Simulation summary

ScGaHfO5 [P-1] was studied in r2SCAN meta-GGA, where its density equals 6.17 g/cm³, its energy above competing phases equals 66 meV/atom and its cohesive energy equals 6.65 eV/atom.
trigonal Ti₃Sc₆C₈ [P3̄1m, No. 162] was studied in r2SCAN meta-GGA, where its density equals 3.95 g/cm³, its energy above competing phases equals 139 meV/atom, its cohesive energy equals 6.44 eV/atom and its states at Fermi level equals 0.50 per eV per atom.
Within r2SCAN+rVV10, amorphous As₀.₁₁Te₀.₂₈Se₀.₆₁ is found to have a density of 4.861 g/cm³, a mean coordination of 2.194 and a mean bond length of 2.522 Å.
YZn3Ga [I4mm] was studied in r2SCAN meta-GGA, where its density equals 6.63 g/cm³, its energy above competing phases equals 6 meV/atom, its cohesive energy equals 2.74 eV/atom and its states at Fermi level equals 0.33 per eV per atom.
rhombohedral MgCaAsCl [R3̄m, No. 166] was studied in r2SCAN+D3(BJ), where its density equals 2.997 g/cm³, its mean distance to the nearest neighbour equals 2.691 Å, its lattice constant a equals 4.292 Å, its lattice constant c equals 36.41 Å and its mean distance from the Mg site to its 4 nearest neighbours equals 2.638 Å.
Within DFT (PBEsol), V5C2 [C2/c] is found to have a density of 6.37 g/cm³, an energy above competing phases of 24 meV/atom and a states at Fermi level of 0.54 per eV per atom.
Within r2SCAN meta-GGA, rhombohedral Ir₄Mn₃Ge [R3̄m, No. 166] is found to have a density of 14.81 g/cm³, an energy above competing phases of 127 meV/atom, a cohesive energy of 5.57 eV/atom and a states at Fermi level of 0.41 per eV per atom.
orthorhombic SnAlAgS₄ [Imma, No. 74] was studied in r2SCAN meta-GGA, where its density equals 4.39 g/cm³, its energy above competing phases equals 17 meV/atom and its cohesive energy equals 3.78 eV/atom.
Within r2SCAN meta-GGA, rhombohedral Ti₂SiC [R3̄m, No. 166] is found to have a density of 4.33 g/cm³, an energy above competing phases of 129 meV/atom, a cohesive energy of 6.18 eV/atom and a states at Fermi level of 0.44 per eV per atom.
Within r2SCAN meta-GGA, rhombohedral AlCl₃ [R3̄c, No. 167] is found to have a density of 2.72 g/cm³, an energy above competing phases of 147 meV/atom and a cohesive energy of 3.51 eV/atom. As measured, AlCl3 (C2/m) has a cohesive energy of 1395.6 kJ/mol (298 K, standard enthalpy of atomisation). As measured, AlCl3 (hexagonal) has a density of 2.44 g/cm³ (298 K, fused).
Within r2SCAN meta-GGA, cubic perovskite CaFeO3 [Pm-3m] is found to have a density of 4.548 g/cm³, a mean distance to the nearest neighbour of 2.028 Å, a lattice constant a of 3.745 Å and a mean distance from the Ca site to its 12 nearest neighbours of 2.648 Å.
Within r2SCAN+rVV10, chalcopyrite MgSiP₂ is found to have a density of 2.30 g/cm³, an energy above competing phases of -77 meV/atom and a cohesive energy of 3.96 eV/atom. Measurements on MgSiP2 (I-42d) find a density of 2.29 g/cm³ (chalcopyrite, from lattice constants).